At the r2SCAN+rVV10 level, Hf₃CBi₂ [#71] shows an exfoliation energy of 30.4 meV/Å², an exfoliation energy of 73 meV/atom, a layer states at Fermi level of 0.52 per eV per atom, a layer work function of 4.04 eV and a layer thickness between outermost nuclei of 6.36 Å.
According to r2SCAN+U+rVV10, W₂O₃I₄ [#10] has an exfoliation energy of 15.8 meV/Å², an exfoliation energy of 51 meV/atom, a layer work function of 5.28 eV, a layer thickness between outermost nuclei of 5.46 Å and a layer strain when freed of 0.0 %.
According to r2SCAN+rVV10, CaS₂O₆ [#146] has an exfoliation energy of 8.2 meV/Å², an exfoliation energy of 24 meV/atom, a layer ionisation energy of 8.55 eV and a layer electron affinity of 2.06 eV.
According to optB86b-vdW, MoTaTe₄ [#31] has an exfoliation energy of 26.9 meV/Å².
According to r2SCAN+rVV10, AuBO3 [P21/c] has an exfoliation energy of 27.5 meV/Å², an exfoliation energy of 88 meV/atom and an exfoliation energy from a better stacking of 28.2 meV/Å².
At the r2SCAN+rVV10 level, Mg₃Si₄O₁₂H₂ [#2] shows an exfoliation energy of 15.7 meV/Å², an exfoliation energy of 18 meV/atom, a layer ionisation energy of 8.47 eV, a layer electron affinity of 2.19 eV and a layer thickness between outermost nuclei of 6.53 Å.
At the r2SCAN+rVV10 level, ScSeBr [#59] shows an exfoliation energy of 14.5 meV/Å², an exfoliation energy of 49 meV/atom, a layer ionisation energy of 6.41 eV and a layer electron affinity of 4.52 eV.
According to r2SCAN+rVV10, Ta₂CTe₂ [#166] has an exfoliation energy of 22.5 meV/Å², an exfoliation energy of 46 meV/atom, an exfoliation energy from a better stacking of 26.5 meV/Å², a layer states at Fermi level of 0.21 per eV per atom and a layer band overlap of 0.46 eV.